First-principles data

crystal & space group & case & method & remark & result \\
\hline
K3TlPa2Se6 & C2/m & - & r2SCAN+rVV10 shifted to the HSE06 gap & - & long-wavelength refractive index 2.26; optical permittivity ε$_{opt}$ 5.09; n(589 nm) 2.41; zero-frequency electronic birefringence Δn(0) 0.215; optical birefringence at 589 nm 0.320; optical absorption edge at 1 μm⁻¹ (direct transitions only) 2.22 eV \\
F6 Hg1 K1 Pd1 & C2 & - & r2SCAN meta-GGA & - & E$_{form}$ -1.9 eV per atom \\
Ni3Ge on SiGe(001) & - & - & r2SCAN meta-GGA & - & specific interfacial energy 0.75 J/m2 \\
B2 TiCo & - & (110) in-plane biaxial strain of +1% & MEAM (force field) & - & lowest optical-branch frequency at the BZ center (negative for an imaginary mode) 296.4 1/cm \\
NiCrTe4 & C2/m & - & r2SCAN+rVV10 & - & sliding barrier ΔE$_{slide}$ 3.95 meV/Å^2; energy barrier for interlayer sliding at the more resistant gap if two exist 3.95 meV/Å^2 \\
Co1 O8 Ru1 Sr4 & Cmmm & - & r2SCAN+U & - & average electron effective mass 9.40 mₑ \\
Cs2 H6 Pd1 & Fm$\bar{3}$m & under an applied pressure of 3 GPa & DD-PBE0 & - & calculated minimum direct band gap 5.535 eV \\
CoZrBr6 & C2/c & at 300 K & r2SCAN+U+rVV10 & - & lattice thermal conductivity (κ$_{l}$) along [100] 1.4 W/m-K; lattice thermal conductivity κ$_{l}$ in the b direction 1.4 W/m-K; lattice thermal conductivity along the c axis 0.52 W/m-K \\
CaCuN & P42/mmc & Ho on Ca's site, in the growth that favours it most & r2SCAN with HSE06 band edges & further charges may be stable & formation energy at the VBM for charge state +1 -0.19 eV; formation energy at the VBM for charge state 0 1.18 eV \\
C2 I1 Li3 & Cm & - & r2SCAN meta-GGA & - & net magnetization 0.0 Bohr magnetons per atom \\
F5 W1 & C2/c & (001) biaxial strain, ε$_{∥}$ = +2.4%, ε$_{⊥}$ = 0 & r2SCAN+rVV10 & - & average nearest-neighbour interatomic distance 1.879 Å; distance from tungsten to the closest atom in its first coordination shell 1.858 Å; largest W–ligand distance in the first coordination shell 1.981 Å \\
Ni1 P1 Pd1 & P$\bar{6}$2m & (10$\bar{1}$0) slab, Pd termination above P & r2SCAN meta-GGA & - & vacuum work function 4.9 eV \\